Simulation summary

When ZnPb5Se6 in C2/m ([001] axis strained uniaxially by +2%) is calculated with HSE, the computed band gap is 1.05 eV.
We ran HSE on C6H20BGaO in P-1 and found that its computed band gap is 7.05 eV.
We ran WC on Cu3CrTe2Se2 in Cmm2 and found that its computed band gap is 0.00 eV.
When Cu3Cr4O12 in Im-3 is calculated with HSE, the computed band gap is 0.00 eV.
When CuBaO6I in P-31c is calculated with GGA-PBEsol, the computed band gap is 0.00 eV.
We ran HSE06+D3 on BeCdTe2 in Pna2_1 and found that its computed band gap is 2.67 eV.
When CuPdF4 in Pc is calculated with HSE, the computed band gap is 3.82 eV.
We ran r²SCAN on HfZn4 in Imma and found that its computed band gap is 0.00 eV.
When TaZrHf2S8 in P3m1 (under 8 GPa) is calculated with HSE06+D3(BJ), the computed band gap is 0.00 eV.
We ran r2SCAN+rVV10 on Sn2CaCs3Br9 in P-3m1 and found that its computed band gap is 2.28 eV.
When Mo2HgSrO8 in I-4 is calculated with HSE, the computed band gap is 3.23 eV.
We ran HSE on WMoSi2C4 in P3m1 and found that its computed band gap is 0.00 eV.